DFT results

r2SCAN+rVV10 run on LaScSb (space group I4/mmm) finished: field gradient Vzz (La) = -2.00 ×10²¹ V/m², field gradient's asymmetry (La) = 0.00, quadrupole coupling size (La) = 9.99 MHz, highest NQR line (La) = 2.14 MHz, field gradient Vzz (Sc) = -1.71 ×10²¹ V/m², field gradient's asymmetry (Sc) = 0.37
DFT (r2SCAN) run on BZBP (Ba3ZnB5O10(PO4)) (space group Pmn2_1, no. 31) finished: field gradient Vzz (Zn) = 4.61 ×10²¹ V/m², field gradient's asymmetry (Zn) = 0.43, quadrupole coupling size (Zn) = 13.6 MHz, highest NQR line (Zn) = 3.95 MHz, field gradient Vzz (P) = 0.66 ×10²¹ V/m², field gradient's asymmetry (P) = 0.84
DFT (r2SCAN) run on AlAu4BaGa2 (space group R-3m, no. 166) finished: field gradient Vzz (Ba) = -4.65 ×10²¹ V/m², field gradient's asymmetry (Ba) = 0.00, quadrupole coupling size (Ba) = 26.5 MHz, highest NQR line (Ba) = 13.3 MHz, field gradient Vzz (Ga) = 7.35 ×10²¹ V/m², field gradient's asymmetry (Ga) = 0.00
r2SCAN+rVV10 run on P2SeTe3Y6 (space group C2/m, no. 12) finished: field gradient Vzz (P) = 0.28 ×10²¹ V/m², field gradient's asymmetry (P) = 0.98, field gradient Vzz (Se) = -1.22 ×10²¹ V/m², field gradient's asymmetry (Se) = 0.88
DFT (r2SCAN) run on CaLa2Ni6 (space group P6/mmm, no. 191) finished: field gradient Vzz (Ca) = -1.86 ×10²¹ V/m², field gradient's asymmetry (Ca) = 0.00, quadrupole coupling size (Ca) = 1.83 MHz, highest NQR line (Ca) = 0.393 MHz, field gradient Vzz (La) = -10.2 ×10²¹ V/m², field gradient's asymmetry (La) = 0.00
DFT (r2SCAN) run on CaBeAsF (space group P4/nmm) finished: field gradient Vzz (Ca) = 0.60 ×10²¹ V/m², field gradient's asymmetry (Ca) = 0.00, quadrupole coupling size (Ca) = 0.596 MHz, highest NQR line (Ca) = 0.128 MHz, field gradient Vzz (Be) = -0.019 ×10²¹ V/m², field gradient's asymmetry (Be) = 0.00
DFT (r2SCAN) run on TiAuB (space group Cmcm) finished: field gradient Vzz (Ti) = 1.41 ×10²¹ V/m², field gradient's asymmetry (Ti) = 0.57, quadrupole coupling size (Ti) = 8.41 MHz, highest NQR line (Ti) = 1.74 MHz, field gradient Vzz (B) = 0.51 ×10²¹ V/m²
DFT (r2SCAN) run on Ga3In4Zn (space group C2/m, no. 12) finished: field gradient Vzz (Zn) = -2.21 ×10²¹ V/m², field gradient's asymmetry (Zn) = 0.79, quadrupole coupling size (Zn) = 6.51 MHz, highest NQR line (Zn) = 1.78 MHz
r2SCAN+U run on Ag7F12Fe (space group R-3, no. 148) finished: field gradient Vzz (Fe) = 1.76 ×10²¹ V/m², field gradient's asymmetry (Fe) = 0.00
DFT (r2SCAN) run on F3HNa2O5STe (space group P2_1/c, no. 14) finished: field gradient Vzz (S) = 3.56 ×10²¹ V/m², field gradient's asymmetry (S) = 0.06, quadrupole coupling size (S) = 5.97 MHz, highest NQR line (S) = 2.99 MHz
r2SCAN+rVV10 run on Cs2AgCaBr5 (space group Cmc21) finished: field gradient Vzz (Ag) = 9.63 ×10²¹ V/m², field gradient's asymmetry (Ag) = 0.51, field gradient Vzz (Ca) = 1.42 ×10²¹ V/m², field gradient's asymmetry (Ca) = 0.72, quadrupole coupling size (Ca) = 1.40 MHz, highest NQR line (Ca) = 0.284 MHz
r2SCAN+rVV10 run on Ca3PbPo4 (space group Pmmm) finished: field gradient Vzz (Pb) = -7.42 ×10²¹ V/m², field gradient's asymmetry (Pb) = 0.26
DFT (r2SCAN) run on Co3LaZn2 (space group P6/mmm, no. 191) finished: field gradient Vzz (La) = -3.19 ×10²¹ V/m², field gradient's asymmetry (La) = 0.00, quadrupole coupling size (La) = 15.9 MHz, highest NQR line (La) = 3.40 MHz, field gradient Vzz (Co) = -2.00 ×10²¹ V/m², field gradient's asymmetry (Co) = 0.30
DFT (r2SCAN) run on BaTl2Y (space group P4/mmm, no. 123) finished: field gradient Vzz (Tl) = 1.10 ×10²¹ V/m², field gradient's asymmetry (Tl) = 0.00
DFT (r2SCAN) run on EuIn2Pd (space group Cmcm, no. 63) finished: field gradient Vzz (Eu) = 9.47 ×10²¹ V/m², field gradient's asymmetry (Eu) = 0.40, quadrupole coupling size (Eu) = 207 MHz, highest NQR line (Eu) = 60.2 MHz, field gradient Vzz (Pd) = 7.93 ×10²¹ V/m², field gradient's asymmetry (Pd) = 0.39
r2SCAN+rVV10 run on AgAuBr6Rb (space group P1, no. 1) finished: field gradient Vzz (Rb) = -3.74 ×10²¹ V/m², field gradient's asymmetry (Rb) = 0.30, quadrupole coupling size (Rb) = 12.1 MHz, highest NQR line (Rb) = 6.12 MHz